DFT results

Within r2SCAN+rVV10, monoclinic InCsP [C2/m, No. 12] is found to have a volume of the conventional unit cell (12 atoms) of 392.4 Å³.